Formula, Space group, System, Functional, Remark, Result, experiment
VHf2S2Se4, Cm, "under biaxial strain of +2% in the (001) plane, other dimensions fixed", PBEsol+DMFT, -, electronic heat capacity coefficient γ 67.239 mJ/(mol K²), -
Pt2Al3 with In on 1 of 12 Al sites, -, -, DFT-r2SCAN, -, volume change on forming from the elements 0.642 %; heat of formation -1.027 eV/atom; energy above competing phases 0.022 eV/atom, -
V12MnGe3, Pmmm, -, DFT-r2SCAN, -, energy above hull 10 meV/atom; cohesive energy 4.74 eV/atom; states at Fermi level 0.82 per eV per atom; unenhanced Sommerfeld coefficient 31.0 mJ/(mol K²); density 6.98 g/cm³, -
"S-In-Sn glass (11 at.% In and 7 at.% Sn, balance S)", -, -, r2SCAN+rVV10, a learned potential made the glass, vibrational entropy at 300 K 3.96 k_B per atom; zero-point energy 39.4 meV/atom, -
MnSr3N3, Cmcm, -, DFT-r2SCAN, -, isochoric heat capacity (50 K) 35.0 J/(mol K); isochoric heat capacity (100 K) 81.9 J/(mol K); isochoric heat capacity (200 K) 127.4 J/(mol K); isochoric heat capacity (298 K) 147.0 J/(mol K); isochoric heat capacity (600 K) 165.9 J/(mol K); isochoric heat capacity (1000 K) 171.5 J/(mol K), -
Ho3Ga5O12 garnet, -, -, DFT-r2SCAN, -, vibrational entropy (50 K) 22 J/(mol K); vibrational entropy (100 K) 88 J/(mol K); vibrational entropy (200 K) 242 J/(mol K); vibrational entropy (298 K) 380 J/(mol K); vibrational entropy (600 K) 678 J/(mol K); vibrational entropy (1000 K) 920 J/(mol K), -
AgNiLa2, P4/mmm, -, DFT-r2SCAN, -, energy above hull 53 meV/atom; cohesive energy 4.06 eV/atom; states at Fermi level 1.11 per eV per atom; unenhanced Sommerfeld coefficient 10.44 mJ/(mol K²); density 7.45 g/cm³, -
Pb3Ba9N2, P-3m1, -, DFT-r2SCAN, -, energy above hull 0.0 meV/atom; cohesive energy 3.34 eV/atom; states at Fermi level 0.22 per eV per atom; unenhanced Sommerfeld coefficient 7.3 mJ/(mol K²); density 6.00 g/cm³; formation energy with spin-orbit coupling -0.747 eV/atom, -
InAu2Ti3, P4/mmm, at 8 GPa, PBEsol+DMFT, -, electronic heat capacity coefficient γ 21.792 mJ/(mol K²), -
Ag5MgY2, I4/mmm, -, DFT-r2SCAN, -, energy above hull 89 meV/atom; cohesive energy 3.24 eV/atom; states at Fermi level 0.45 per eV per atom; unenhanced Sommerfeld coefficient 8.48 mJ/(mol K²); density 7.40 g/cm³, -
PdCoY4, C2/c, -, DFT-r2SCAN, -, energy above hull 57 meV/atom; cohesive energy 4.52 eV/atom; states at Fermi level 0.67 per eV per atom; unenhanced Sommerfeld coefficient 9.42 mJ/(mol K²); density 5.64 g/cm³, -
rocksalt zirconium nitride (ZrN), Fm-3m, -, "r2SCAN, harmonic, at constant volume", -, harmonic heat capacity at 298 K by r2SCAN 39.8 J/(mol K), "heat capacity 9.65 cal/(mol K) (298.15 K, low-temperature calorimetry)"
InAu2CaBa, I-4m2, -, DFT-r2SCAN, -, energy above hull 57 meV/atom; cohesive energy 3.40 eV/atom; states at Fermi level 0.55 per eV per atom; unenhanced Sommerfeld coefficient 6.50 mJ/(mol K²); density 8.12 g/cm³; formation energy with spin-orbit coupling -0.734 eV/atom, -
Ni3Hf, Pm-3m, -, PBEsol+DMFT, -, electronic heat capacity coefficient γ 4.636 mJ/(mol K²), -
GaPt5Fe4, P4/mmm, -, DFT-r2SCAN, -, energy above hull 30 meV/atom; cohesive energy 5.37 eV/atom; states at Fermi level 0.51 per eV per atom; unenhanced Sommerfeld coefficient 12.0 mJ/(mol K²); density 14.99 g/cm³; formation energy with spin-orbit coupling -0.366 eV/atom, -
Ga4Ni2La3, C2/m, -, DFT-r2SCAN, -, energy above hull 86 meV/atom; cohesive energy 4.20 eV/atom; states at Fermi level 0.67 per eV per atom; unenhanced Sommerfeld coefficient 14.13 mJ/(mol K²); density 6.89 g/cm³, -